First-principles data

According to r2SCAN, Ca2AgSi3 in Fmmm has an average volume of calcium atoms by Bader partitioning of 14.3 Å³, an average volume of silver atoms by Bader partitioning of 25.9 Å³ and an average volume of silicon atoms by Bader partitioning of 24.8 Å³.
According to r2SCAN, MnAu$_8$In$_2$ in Immm, no. 71 (remark: metallic, and in good metals electrons carry most of the heat) has a Pugh's ductility index (B/G) of 6.20, a compressional wave velocity of 3.11 km s⁻¹, a transverse wave speed c$_T$ of 1.13 km s⁻¹, an average sound velocity of 1.29 km s⁻¹, a θ$_D$ of 144 K and a minimum phonon thermal conductivity of 0.42 W/mK.